Mo5WCo2 (P-4m2) by DFT-r2SCAN -> unit cell volume 116.2 Å³, number of atoms in the cell 8
La2PbSnS6 (I4/m) by DFT-PBE -> unit cell volume (20 atoms) 521.6 Å³
C8H5ClN4 (P-1) by rVV10 (remark: doubtful: the cell isn't fully relaxed) -> unit cell volume 395.1 Å³, number of formula units Z 2, volume per atom 10.98 Å³
BaMnAl3 (Pm-3m) by r²SCAN+rVV10 -> cell volume V (5 atoms) 106.7 Å³
K8H3Cl4F (R-3m) by r²SCAN+rVV10 -> unit cell volume (hexagonal axes) 1232 Å³, number of atoms in the cell 48
HfCr6P4 (P-6m2) by DFT-r2SCAN -> cell volume V (11 atoms) 135.0 Å³, volume per atom 12.28 Å³
ZnGa2Te2Se2 (C2) by DFT-r2SCAN -> volume of the conventional unit cell (14 atoms) 386.1 Å³
CdZnS2 (P-4m2) by PET-OMAD-S (machine-learned potential) -> volume of the conventional unit cell 87.35 Å³, number of atoms in the cell 4